Simulation summary

MgGeN2 [P3m1]; GGA-PBEsol; bulk elastic modulus 138 GPa
Na2GeO3 [Cmc21], holes; r2SCAN + spin-orbit coupling; thermopower at 600 K for a doping level of 1e+18 cm⁻³ 826 uV/K; thermopower at 600 K for a doping level of 1e+19 cm⁻³ 628 uV/K; thermopower at 600 K for a doping level of 1e+20 cm⁻³ 430 uV/K; thermopower at 600 K for a doping level of 1e+21 cm⁻³ 232 uV/K
Sc3Co8Al [R3m]; r²SCAN; average volume per atom 13 Å³ per atom
KLiHgSe2 [I-4m2]; r²SCAN; average volume per atom 26 Å³ per atom
SrCd(SO4)2 [P-3]; r²SCAN; splitting of the top two valence bands 0.00 eV
aluminum oxide (Al2O3) [Pna2_1], O self-interstitial; r2SCAN with HSE06 band edges (remark: further charges may be stable); E(0/2-) - E_VBM 3.45 eV; E_CBM - E(0/2-) 3.55 eV
MgNi2Ga [P4/mmm]; SevenNet-l3i5 (machine-learned potential); wavenumber of the lowest-lying optical phonon at the Brillouin zone centre (negative if imaginary) 145.0 cm⁻¹
BaBON [R3c]; DD-RSH-CAM; calculated band gap energy E_g from DD-RSH-CAM 5.31 eV
calcium indium sulfide (CaIn2S4) [Cccm], In-on-S antisite, site 8l at 0.21 0.93 0; HSE (remark: further charges may be stable); E(1-/3-) - E_VBM 3.00 eV; E_CBM - E(1-/3-) 0.11 eV
Ag4TiS4 [I-42m]; r²SCAN; energy above hull (E_hull) 7 meV per atom; cohesive energy E_c 3.68 eV per atom; ρ 5.15 g/cm³
iodosyl trifluoride (IOF3) [P2_12_12_1], electrons in the conduction band; HSE06 + spin-orbit coupling; thermopower at 600 K for a doping level of 1e+18 cm⁻³ -563 uV/K; thermopower at 600 K for a doping level of 1e+19 cm⁻³ -366 uV/K; thermopower at 600 K for a doping level of 1e+20 cm⁻³ -181 uV/K
SrSbBiO6 [P312]; GGA-PBEsol; wavenumber of the lowest-lying optical phonon at the Brillouin zone centre (negative if imaginary) 104.8 cm⁻¹; average electronic part of the relative permittivity 4.029; orientationally averaged refractive index in the long-wavelength limit 2.007; Δn (n_e − n_o) -0.293
GdAl22Si6BO48 [Pm]; r²SCAN (remark: the magnetic order is undecided); magnetic moment 0.1 Bohr magnetons per atom